Simulation summary

Formula	Space group	Theory	Result
KAgCa2Cl6	R3	r2SCAN+rVV10	unit cell volume (hexagonal axes) 814.2 Å³; number of formula units Z 3; volume per atom 27.14 Å³
Ba3 O4	#139	r2SCAN	unit cell volume (Z = 2) 275.8 Å³
Ta2IrCo5	Amm2	r2SCAN+rVV10	unit cell volume 195.0 Å³; number of atoms in the cell 16
Co1 Ir1 Si4	#123	PBE	unit cell volume 84.99 Å³; number of formula units Z 1
In3 Ni1	#136	r2SCAN	unit cell volume (16 atoms) 337.4 Å³; volume per atom 21.09 Å³
Ge3 La1 Ni1	#107	PBEsol	unit cell volume (10 atoms) 183.2 Å³
NaFeF4	C2	r2SCAN+rVV10	unit cell volume 429.8 Å³; number of formula units Z 6
Au1 La1 Pd1 Y1	#216	OFR2	unit cell volume (16 atoms) 374.8 Å³